DFT results

Cu1 O8 S2 Zn1 in P21/c, No. 14, at 600 K | r2SCAN | lattice thermal conductivity (kL): 1.6 W m⁻¹ K⁻¹ | isotopically pure κph: 1.6 W m⁻¹ K⁻¹ | lattice thermal conductivity at a grain size of 100 nm: 1.5 W m⁻¹ K⁻¹ | lattice component of thermal diffusivity: 0.50 mm²/s | volumetric heat capacity at constant volume: 3.10 MJ/(m³ K) | specific-heat-weighted anharmonic phonon linewidth in percent of frequency: 5.9
As6 Sn2 Sr5 in Pbam, No. 55, at 600 K | r2SCAN+rVV10 | lattice contribution to the thermal conductivity parallel to a: 0.77 W m⁻¹ K⁻¹ | κL along b: 0.76 W m⁻¹ K⁻¹ | lattice thermal conductivity along the c axis: 1.5 W m⁻¹ K⁻¹
N6 Si2 Sr5 in C2/c, No. 15, at 600 K | r2SCAN | lattice contribution to the thermal conductivity parallel to a: 1.2 W m⁻¹ K⁻¹ | κL along b: 1.0 W m⁻¹ K⁻¹ | lattice thermal conductivity along the c axis: 1.0 W m⁻¹ K⁻¹
Ge1 Mn1 O6 Ti2 in R3, No. 146, at 300 K | r2SCAN+U | lattice contribution to the thermal conductivity parallel to a: 2.5 W m⁻¹ K⁻¹ | κL along b: 2.5 W m⁻¹ K⁻¹ | lattice thermal conductivity along the c axis: 0.96 W m⁻¹ K⁻¹
CuFe2InSe4 in I-42m, at 300 K | r2SCAN | lattice thermal conductivity (kL): 7.7 W m⁻¹ K⁻¹ | isotopically pure κph: 7.8 W m⁻¹ K⁻¹ | lattice thermal conductivity at a grain size of 100 nm: 3.7 W m⁻¹ K⁻¹ | lattice component of thermal diffusivity: 4.6 mm²/s | volumetric heat capacity at constant volume: 1.68 MJ/(m³ K) | specific-heat-weighted anharmonic phonon linewidth in percent of frequency: 1.7
Ruddlesden–Popper K2NiF4, at 300 K | r2SCAN+U | lattice contribution to the thermal conductivity parallel to a: 3.2 W m⁻¹ K⁻¹ | κL along b: 3.2 W m⁻¹ K⁻¹ | lattice thermal conductivity along the c axis: 2.0 W m⁻¹ K⁻¹
ilmenite CdTiO3 in R-3, at 300 K | r2SCAN | lattice contribution to the thermal conductivity parallel to a: 6.4 W m⁻¹ K⁻¹ | κL along b: 6.4 W m⁻¹ K⁻¹ | lattice thermal conductivity along the c axis: 5.6 W m⁻¹ K⁻¹
Ge3 Sn1 Te4 in R3m, No. 160, at 300 K | r2SCAN+rVV10 | lattice thermal conductivity (kL): 2.3 W m⁻¹ K⁻¹ | isotopically pure κph: 2.4 W m⁻¹ K⁻¹ | lattice thermal conductivity at a grain size of 100 nm: 2.0 W m⁻¹ K⁻¹ | lattice component of thermal diffusivity: 1.7 mm²/s | volumetric heat capacity at constant volume: 1.41 MJ/(m³ K) | specific-heat-weighted anharmonic phonon linewidth in percent of frequency: 2.1
wurtzite CoO in P63mc, at 300 K | r2SCAN+U | lattice contribution to the thermal conductivity parallel to a: 53 W m⁻¹ K⁻¹ | κL along b: 53 W m⁻¹ K⁻¹ | lattice thermal conductivity along the c axis: 60 W m⁻¹ K⁻¹
Ag1 Ca1 P1 in Pnma, No. 62, at 600 K | r2SCAN | lattice contribution to the thermal conductivity parallel to a: 0.89 W m⁻¹ K⁻¹ | κL along b: 1.0 W m⁻¹ K⁻¹ | lattice thermal conductivity along the c axis: 0.73 W m⁻¹ K⁻¹
Mn2(HPO3)F2 in Pnma, at 600 K | r2SCAN+U | lattice thermal conductivity (kL): 2.0 W m⁻¹ K⁻¹ | isotopically pure κph: 2.0 W m⁻¹ K⁻¹ | lattice thermal conductivity at a grain size of 100 nm: 1.8 W m⁻¹ K⁻¹ | lattice component of thermal diffusivity: 0.66 mm²/s | volumetric heat capacity at constant volume: 3.00 MJ/(m³ K) | specific-heat-weighted anharmonic phonon linewidth in percent of frequency: 5.9
BaAg2SnSe2S2 in C2, at 300 K | r2SCAN+rVV10 | lattice contribution to the thermal conductivity parallel to a: 0.57 W m⁻¹ K⁻¹ | κL along b: 0.48 W m⁻¹ K⁻¹ | lattice thermal conductivity along the c axis: 0.77 W m⁻¹ K⁻¹
Al1 B1 Ba1 F2 O3 in P-62c, No. 190, at 300 K | r2SCAN | lattice contribution to the thermal conductivity parallel to a: 3.2 W m⁻¹ K⁻¹ | κL along b: 3.2 W m⁻¹ K⁻¹ | lattice thermal conductivity along the c axis: 2.8 W m⁻¹ K⁻¹
Al2 Ba1 P2 in P21/c, No. 14, at 300 K | r2SCAN | lattice thermal conductivity (kL): 3.3 W m⁻¹ K⁻¹ | isotopically pure κph: 3.3 W m⁻¹ K⁻¹ | lattice thermal conductivity at a grain size of 100 nm: 1.9 W m⁻¹ K⁻¹ | lattice component of thermal diffusivity: 2.2 mm²/s | volumetric heat capacity at constant volume: 1.51 MJ/(m³ K) | specific-heat-weighted anharmonic phonon linewidth in percent of frequency: 1.3
Ag1 Ge1 La3 Te7 in P63, No. 173, at 300 K | r2SCAN+rVV10 | lattice thermal conductivity (kL): 1.1 W m⁻¹ K⁻¹ | isotopically pure κph: 1.1 W m⁻¹ K⁻¹ | lattice thermal conductivity at a grain size of 100 nm: 0.78 W m⁻¹ K⁻¹ | lattice component of thermal diffusivity: 0.86 mm²/s | volumetric heat capacity at constant volume: 1.27 MJ/(m³ K) | specific-heat-weighted anharmonic phonon linewidth in percent of frequency: 2.6
CoMnSeO6 in C2/c, at 600 K | r2SCAN+U | lattice contribution to the thermal conductivity parallel to a: 9.7 W m⁻¹ K⁻¹ | κL along b: 11 W m⁻¹ K⁻¹ | lattice thermal conductivity along the c axis: 5.3 W m⁻¹ K⁻¹
Dy1 Pt1 Sb1 in F-43m, No. 216, at 300 K | r2SCAN | lattice thermal conductivity (kL): 5.6 W m⁻¹ K⁻¹ | isotopically pure κph: 5.7 W m⁻¹ K⁻¹ | lattice thermal conductivity at a grain size of 100 nm: 3.8 W m⁻¹ K⁻¹ | lattice component of thermal diffusivity: 3.3 mm²/s | volumetric heat capacity at constant volume: 1.71 MJ/(m³ K) | specific-heat-weighted anharmonic phonon linewidth in percent of frequency: 0.90
Ag1 Bi1 F2 O1 in Cmcm, No. 63, at 300 K | r2SCAN | lattice thermal conductivity (kL): 1.9 W m⁻¹ K⁻¹ | isotopically pure κph: 1.9 W m⁻¹ K⁻¹ | lattice thermal conductivity at a grain size of 100 nm: 1.7 W m⁻¹ K⁻¹ | lattice component of thermal diffusivity: 0.80 mm²/s | volumetric heat capacity at constant volume: 2.43 MJ/(m³ K) | specific-heat-weighted anharmonic phonon linewidth in percent of frequency: 6.2
Li12 Na3 O16 Rb1 Si4 in I4/m, No. 87, at 600 K | r2SCAN | lattice thermal conductivity (kL): 1.8 W m⁻¹ K⁻¹ | isotopically pure κph: 1.8 W m⁻¹ K⁻¹ | lattice thermal conductivity at a grain size of 100 nm: 1.6 W m⁻¹ K⁻¹ | lattice component of thermal diffusivity: 0.49 mm²/s | volumetric heat capacity at constant volume: 3.62 MJ/(m³ K) | specific-heat-weighted anharmonic phonon linewidth in percent of frequency: 7.6
FeCrTeO6 in P42nm, at 600 K | r2SCAN+U | lattice thermal conductivity (kL): 11 W m⁻¹ K⁻¹ | isotopically pure κph: 11 W m⁻¹ K⁻¹ | lattice thermal conductivity at a grain size of 100 nm: 7.1 W m⁻¹ K⁻¹ | lattice component of thermal diffusivity: 3.1 mm²/s | volumetric heat capacity at constant volume: 3.55 MJ/(m³ K) | specific-heat-weighted anharmonic phonon linewidth in percent of frequency: 2.0
Ca2 O6 Sb1 Y1 in R-3, No. 148, at 300 K | r2SCAN | lattice contribution to the thermal conductivity parallel to a: 4.3 W m⁻¹ K⁻¹ | κL along b: 4.3 W m⁻¹ K⁻¹ | lattice thermal conductivity along the c axis: 3.6 W m⁻¹ K⁻¹
SiAsS in P-1, at 300 K | r2SCAN+rVV10 | lattice thermal conductivity (kL): 9.4 W m⁻¹ K⁻¹ | isotopically pure κph: 9.5 W m⁻¹ K⁻¹ | lattice thermal conductivity at a grain size of 100 nm: 5.3 W m⁻¹ K⁻¹ | lattice component of thermal diffusivity: 6.2 mm²/s | volumetric heat capacity at constant volume: 1.53 MJ/(m³ K) | specific-heat-weighted anharmonic phonon linewidth in percent of frequency: 0.88
Sr2ZnSbP in Cmc21, at 600 K | r2SCAN+rVV10 | lattice contribution to the thermal conductivity parallel to a: 1.7 W m⁻¹ K⁻¹ | κL along b: 0.77 W m⁻¹ K⁻¹ | lattice thermal conductivity along the c axis: 0.87 W m⁻¹ K⁻¹
Ni2 O6 Pd1 Ti1 in R3, No. 146, at 600 K | r2SCAN+U | lattice thermal conductivity (kL): 6.7 W m⁻¹ K⁻¹ | isotopically pure κph: 6.7 W m⁻¹ K⁻¹ | lattice thermal conductivity at a grain size of 100 nm: 4.8 W m⁻¹ K⁻¹ | lattice component of thermal diffusivity: 1.8 mm²/s | volumetric heat capacity at constant volume: 3.78 MJ/(m³ K) | specific-heat-weighted anharmonic phonon linewidth in percent of frequency: 3.4
Mg2 N2 Zn1 in I4/mmm, No. 139, at 300 K | r2SCAN | lattice contribution to the thermal conductivity parallel to a: 16 W m⁻¹ K⁻¹ | κL along b: 16 W m⁻¹ K⁻¹ | lattice thermal conductivity along the c axis: 21 W m⁻¹ K⁻¹
Hf2 Pd1 Ru1 Sb2 in I-42d, No. 122, at 300 K | r2SCAN | lattice contribution to the thermal conductivity parallel to a: 12 W m⁻¹ K⁻¹ | κL along b: 12 W m⁻¹ K⁻¹ | lattice thermal conductivity along the c axis: 12 W m⁻¹ K⁻¹
As2 O6 Zn3 in Pbam, No. 55, at 300 K | r2SCAN | lattice contribution to the thermal conductivity parallel to a: 2.1 W m⁻¹ K⁻¹ | κL along b: 1.9 W m⁻¹ K⁻¹ | lattice thermal conductivity along the c axis: 2.1 W m⁻¹ K⁻¹
Cl1 Rh1 Te1 in C2/m, No. 12, at 600 K | r2SCAN+rVV10 | lattice thermal conductivity (kL): 4.3 W m⁻¹ K⁻¹ | isotopically pure κph: 4.3 W m⁻¹ K⁻¹ | lattice thermal conductivity at a grain size of 100 nm: 3.3 W m⁻¹ K⁻¹ | lattice component of thermal diffusivity: 2.4 mm²/s | volumetric heat capacity at constant volume: 1.75 MJ/(m³ K) | specific-heat-weighted anharmonic phonon linewidth in percent of frequency: 2.3
Bi2 Se4 Sr1 in R-3m, No. 166, at 600 K | r2SCAN+rVV10 | lattice contribution to the thermal conductivity parallel to a: 1.4 W m⁻¹ K⁻¹ | κL along b: 1.4 W m⁻¹ K⁻¹
Mg1 O8 Si2 Sr3 in C2/c, No. 15, at 600 K | r2SCAN | lattice thermal conductivity (kL): 1.4 W m⁻¹ K⁻¹ | isotopically pure κph: 1.4 W m⁻¹ K⁻¹ | lattice thermal conductivity at a grain size of 100 nm: 1.3 W m⁻¹ K⁻¹ | lattice component of thermal diffusivity: 0.47 mm²/s | volumetric heat capacity at constant volume: 2.93 MJ/(m³ K) | specific-heat-weighted anharmonic phonon linewidth in percent of frequency: 7.6
Na1 S2 Sc1 in R-3m, No. 166, at 300 K | r2SCAN | lattice thermal conductivity (kL): 6.5 W m⁻¹ K⁻¹ | isotopically pure κph: 6.5 W m⁻¹ K⁻¹ | lattice thermal conductivity at a grain size of 100 nm: 5.2 W m⁻¹ K⁻¹ | lattice component of thermal diffusivity: 3.4 mm²/s | volumetric heat capacity at constant volume: 1.88 MJ/(m³ K) | specific-heat-weighted anharmonic phonon linewidth in percent of frequency: 1.4
O6 Sr3 Te1 in P21/c, No. 14, at 600 K | r2SCAN | lattice thermal conductivity (kL): 1.3 W m⁻¹ K⁻¹ | isotopically pure κph: 1.3 W m⁻¹ K⁻¹ | lattice thermal conductivity at a grain size of 100 nm: 1.2 W m⁻¹ K⁻¹ | lattice component of thermal diffusivity: 0.48 mm²/s | volumetric heat capacity at constant volume: 2.61 MJ/(m³ K) | specific-heat-weighted anharmonic phonon linewidth in percent of frequency: 7.4